First-principles data

CuNiGaF6 (P-31c)
functional: r2SCAN+U shifted to the HSE06 gap
computed onset above band gap: 0.25 eV
onset of direct absorption at 10 per μm: 3.07 eV
direct absorption at 589 nm: 0.00 per μm
efficiency of an ideal solar cell 0.5 μm thick by direct absorption: 10.0 %

NaAgHgCl4 (Imma)
functional: r2SCAN+rVV10 shifted to the HSE06 gap
computed onset above band gap: 0.50 eV
onset of direct absorption at 10 per μm: 3.74 eV
direct absorption at 589 nm: 0.00 per μm
efficiency of an ideal solar cell 0.5 μm thick by direct absorption: 9.0 %

V6O7F5 (P1)
functional: r2SCAN+U shifted to the HSE06 gap
computed onset above band gap: 0.11 eV
onset of direct absorption at 10 per μm: 1.76 eV
direct absorption at 589 nm: 22 per μm
efficiency of an ideal solar cell 0.5 μm thick by direct absorption: 27.3 %

CaMgBiI (R-3m)
functional: r2SCAN shifted to the HSE06 gap+SOC
computed onset above band gap: 0.48 eV
onset of direct absorption at 10 per μm: 2.56 eV
direct absorption at 589 nm: 4.4 per μm
efficiency of an ideal solar cell 0.5 μm thick by direct absorption: 18.8 %

MgCd2MnTe4 (Pmm2)
functional: r2SCAN+rVV10 shifted to the HSE06 gap
computed onset above band gap: 0.05 eV
onset of direct absorption at 10 per μm: 3.11 eV
direct absorption at 589 nm: 0.00 per μm
efficiency of an ideal solar cell 0.5 μm thick by direct absorption: 13.9 %

ordered Sr3As0.5P1.5 (P2_1/c)
functional: r2SCAN+rVV10 shifted to the HSE06 gap
computed onset above band gap: 0.14 eV
onset of direct absorption at 10 per μm: 2.35 eV
direct absorption at 589 nm: 3.3 per μm
efficiency of an ideal solar cell 0.5 μm thick by direct absorption: 26.0 %

YBiIrO6 (P-31c)
functional: r2SCAN shifted to the HSE06 gap
computed onset above band gap: 0.25 eV
onset of direct absorption at 10 per μm: 1.18 eV
direct absorption at 589 nm: 27 per μm
efficiency of an ideal solar cell 0.5 μm thick by direct absorption: 23.2 %

Ba3SiAs4 (Pnma)
functional: r2SCAN+rVV10 shifted to the HSE06 gap
computed onset above band gap: 0.10 eV
onset of direct absorption at 10 per μm: 1.82 eV
direct absorption at 589 nm: 38 per μm
efficiency of an ideal solar cell 0.5 μm thick by direct absorption: 26.1 %

BiPS4 (Ibca)
functional: r2SCAN+rVV10 shifted to the HSE06 gap
computed onset above band gap: 0.16 eV
onset of direct absorption at 10 per μm: 3.02 eV
direct absorption at 589 nm: 0.00 per μm
efficiency of an ideal solar cell 0.5 μm thick by direct absorption: 13.1 %

Ba3Sr3Sb2As4 (P-62m)
functional: r2SCAN+rVV10 shifted to the HSE06 gap
computed onset above band gap: 0.99 eV
onset of direct absorption at 10 per μm: 2.07 eV
efficiency of an ideal solar cell 0.5 μm thick by direct absorption: 10.4 %

ordered K1.5Na0.5NpSe3 (C2/m)
functional: r2SCAN+rVV10 shifted to the HSE06 gap
computed onset above band gap: 0.13 eV
onset of direct absorption at 10 per μm: 2.98 eV
direct absorption at 589 nm: 0.00 per μm
efficiency of an ideal solar cell 0.5 μm thick by direct absorption: 13.1 %

NaBa3US6 (R-3c)
functional: r2SCAN+rVV10 shifted to the HSE06 gap
computed onset above band gap: 0.49 eV
onset of direct absorption at 10 per μm: 3.47 eV
direct absorption at 589 nm: 0.00 per μm
efficiency of an ideal solar cell 0.5 μm thick by direct absorption: 2.5 %

NaSrInAs2 (C2/m)
functional: r2SCAN+rVV10 shifted to the HSE06 gap
computed onset above band gap: 0.20 eV
onset of direct absorption at 10 per μm: 2.23 eV
direct absorption at 589 nm: 8.4 per μm
efficiency of an ideal solar cell 0.5 μm thick by direct absorption: 24.2 %

Na3NpZr2N6 (C2/m)
functional: r2SCAN shifted to the HSE06 gap
computed onset above band gap: 0.10 eV
onset of direct absorption at 10 per μm: 2.57 eV
direct absorption at 589 nm: 2.4 per μm
efficiency of an ideal solar cell 0.5 μm thick by direct absorption: 18.0 %

Ba3AsN (Pnma)
functional: r2SCAN+rVV10 shifted to the HSE06 gap
computed onset above band gap: 0.67 eV
onset of direct absorption at 10 per μm: 2.55 eV
direct absorption at 589 nm: 3.3 per μm
efficiency of an ideal solar cell 0.5 μm thick by direct absorption: 17.1 %

Na2TmYTe4 (P2/m)
functional: r2SCAN+rVV10 shifted to the HSE06 gap
remark: 4f levels left out
computed onset above band gap: 1.08 eV
onset of direct absorption at 10 per μm: 3.01 eV
direct absorption at 589 nm: 0.019 per μm
efficiency of an ideal solar cell 0.5 μm thick by direct absorption: 4.2 %

Pr2US5 (Pnma)
functional: r2SCAN shifted to the HSE06 gap
remark: 4f levels left out
computed onset above band gap: 0.18 eV
onset of direct absorption at 10 per μm: 3.44 eV
direct absorption at 589 nm: 2.2 per μm
efficiency of an ideal solar cell 0.5 μm thick by direct absorption: 25.7 %

SnP2S6 (R3)
functional: r2SCAN+rVV10 shifted to the HSE06 gap
computed onset above band gap: 0.25 eV
onset of direct absorption at 10 per μm: 3.11 eV
direct absorption at 589 nm: 0.00 per μm
efficiency of an ideal solar cell 0.5 μm thick by direct absorption: 12.5 %

CeHo3S6 (P2_1/m)
functional: r2SCAN shifted to the HSE06 gap
remark: 4f levels left out
computed onset above band gap: 0.07 eV
onset of direct absorption at 10 per μm: 4.00 eV
direct absorption at 589 nm: 0.91 per μm
efficiency of an ideal solar cell 0.5 μm thick by direct absorption: 15.9 %

Mn13Cr3O32 (C2/m)
functional: r2SCAN+U shifted to the HSE06 gap
computed onset above band gap: 0.22 eV
direct absorption at 589 nm: 0.00 per μm
efficiency of an ideal solar cell 0.5 μm thick by direct absorption: 14.6 %

K2TlBiCl6 (R3)
functional: r2SCAN shifted to the HSE06 gap+SOC
computed onset above band gap: 0.04 eV
onset of direct absorption at 10 per μm: 3.36 eV
direct absorption at 589 nm: 0.00 per μm
efficiency of an ideal solar cell 0.5 μm thick by direct absorption: 8.1 %

GdBe3As3 (R-3)
functional: r2SCAN shifted to the HSE06 gap
computed onset above band gap: 0.94 eV
onset of direct absorption at 10 per μm: 1.96 eV
direct absorption at 589 nm: 28 per μm
efficiency of an ideal solar cell 0.5 μm thick by direct absorption: 8.6 %

Fr2SnAs2S6 (P-3m1)
functional: r2SCAN+rVV10 shifted to the HSE06 gap
computed onset above band gap: 0.83 eV
onset of direct absorption at 10 per μm: 3.20 eV
direct absorption at 589 nm: 3.7 per μm
efficiency of an ideal solar cell 0.5 μm thick by direct absorption: 12.1 %

CaAgAs (Pnma)
functional: r2SCAN shifted to the HSE06 gap
computed onset above band gap: 0.07 eV
onset of direct absorption at 10 per μm: 1.87 eV
direct absorption at 589 nm: 17 per μm
efficiency of an ideal solar cell 0.5 μm thick by direct absorption: 9.4 %

Sn2SiSe4 (P2_1/c)
functional: r2SCAN+rVV10 shifted to the HSE06 gap
computed onset above band gap: 0.33 eV
onset of direct absorption at 10 per μm: 2.55 eV
direct absorption at 589 nm: 0.75 per μm
efficiency of an ideal solar cell 0.5 μm thick by direct absorption: 16.9 %

LiCrVO4 (Imma)
functional: r2SCAN+U shifted to the HSE06 gap
computed onset above band gap: 0.32 eV
onset of direct absorption at 10 per μm: 3.57 eV
direct absorption at 589 nm: 0.00 per μm
efficiency of an ideal solar cell 0.5 μm thick by direct absorption: 5.5 %

CsKAuSb (P2_1/m)
functional: r2SCAN+rVV10 shifted to the HSE06 gap
computed onset above band gap: 0.73 eV
onset of direct absorption at 10 per μm: 2.42 eV
direct absorption at 589 nm: 3.1 per μm
efficiency of an ideal solar cell 0.5 μm thick by direct absorption: 19.8 %

LaBiOSe2 (P4/nmm)
functional: r2SCAN+rVV10 shifted to the HSE06 gap
computed onset above band gap: 0.00 eV
onset of direct absorption at 10 per μm: 1.40 eV
direct absorption at 589 nm: 53 per μm
efficiency of an ideal solar cell 0.5 μm thick by direct absorption: 31.4 %

Sr2ZnBi2 (Cmc2_1)
functional: r2SCAN+rVV10 shifted to the HSE06 gap
computed onset above band gap: 0.10 eV
onset of direct absorption at 10 per μm: 1.78 eV
direct absorption at 589 nm: 16 per μm
efficiency of an ideal solar cell 0.5 μm thick by direct absorption: 11.0 %

NbICl3 (Immm)
functional: r2SCAN+rVV10 shifted to the HSE06 gap
computed onset above band gap: 0.36 eV
onset of direct absorption at 10 per μm: 3.16 eV
direct absorption at 589 nm: 0.30 per μm
efficiency of an ideal solar cell 0.5 μm thick by direct absorption: 15.1 %

CaAg2CrF8 (P2/m)
functional: r2SCAN+U shifted to the HSE06 gap
computed onset above band gap: 0.16 eV
onset of direct absorption at 10 per μm: 0.84 eV
direct absorption at 589 nm: 0.16 per μm
efficiency of an ideal solar cell 0.5 μm thick by direct absorption: 14.0 %

CsTiP2S8 (Cc)
functional: r2SCAN+rVV10 shifted to the HSE06 gap
computed onset above band gap: 0.02 eV
onset of direct absorption at 10 per μm: 2.74 eV
direct absorption at 589 nm: 0.00 per μm
efficiency of an ideal solar cell 0.5 μm thick by direct absorption: 13.4 %